First-principles data

At the AM05 level, beta1-NiZn [P4/mmm] shows a resistivity times mean free path, ρλ (in the basal plane) of 13.26 10⁻¹⁶ Ω m² and a resistivity times mean free path, ρλ (along c) of 6.361 10⁻¹⁶ Ω m².
At the DFT (PBEsol) level, delta′-niobium nitride [P63/mmc] (biaxially strained by +2% in the (0001) plane) shows a resistivity times mean free path, ρλ (in the basal plane) of 21.76 10⁻¹⁶ Ω m², a resistivity times mean free path, ρλ (along c) of 14.35 10⁻¹⁶ Ω m², an energy relative to the unstrained cell of 18.80 meV/atom and a mean in-plane stress, positive in tension of 13.78 GPa.
According to DFT (PBEsol), AgAl3 [I4/mmm] has a resistivity times mean free path, ρλ (in the basal plane) of 6.536 10⁻¹⁶ Ω m² and a resistivity times mean free path, ρλ (along c) of 7.199 10⁻¹⁶ Ω m².
At the DFT (PBEsol) level, ZrTaB2 [P4/mmm] (on the lattice of ZrTaC2) shows a resistivity times mean free path, ρλ (in the basal plane) of 9.348 10⁻¹⁶ Ω m² and a resistivity times mean free path, ρλ (along c) of 9.100 10⁻¹⁶ Ω m².